DFT results

DFT (r2SCAN) predicts that Nd2WO6 (C2/c) has a field gradient Vzz (W) of 28.7 ×10²¹ V/m² and a field gradient's asymmetry (W) of 0.50.

DFT (r2SCAN) gives NaAc2OsO6 (P21/c) a field gradient Vzz (Na) of -0.34 ×10²¹ V/m², a field gradient's asymmetry (Na) of 0.56, a quadrupole coupling size (Na) of 0.847 MHz, a highest NQR line (Na) of 0.445 MHz, a field gradient Vzz (Ac) of -21.8 ×10²¹ V/m² and a field gradient's asymmetry (Ac) of 0.41.